Calculated properties

With r2SCAN+rVV10, we obtain for ZnAgLaAs2 (#156) a volume of the conventional unit cell (Z = 1) of 112.4 Å³. Calculations on TaCaSbO6 (#216) with SevenNet-0+D3(BJ) (machine-learned potential) yield a volume of the conventional unit cell (36 atoms) of 485.7 Å³.